First-principles data

| Formula | Symmetry | Method | Result |
|---|---|---|---|
| c-Zr3N4 | I-43d | DFT-r2SCAN | principal EFG component Vzz at the Zr site 13.0 ×10²¹ V/m²; asymmetry parameter of the electric field gradient at Zr 0.00; Zr quadrupolar coupling magnitude 55.1 MHz; highest zero-field quadrupole resonance frequency of the Zr nuclei 16.5 MHz; principal EFG component Vzz at the N site 0.83 ×10²¹ V/m²; asymmetry parameter of the electric field gradient at N 0.00 |
| Mg5Cu | P4/mmm | DFT-r2SCAN | principal EFG component Vzz at the Cu site 1.52 ×10²¹ V/m²; asymmetry parameter of the electric field gradient at Cu 0.00; Cu quadrupolar coupling magnitude 8.11 MHz; highest zero-field quadrupole resonance frequency of the Cu nuclei 4.05 MHz |